{"compound": "LaOsO4", "space_group": "Cmc21", "method": "r²SCAN", "unit cell volume (Z = 4) [Å³]": 313.7}
{"compound": "Co2Pd2Ni5", "space_group": "C2/m", "method": "GGA-PBEsol", "unit cell volume (18 atoms) [Å³]": 205.7}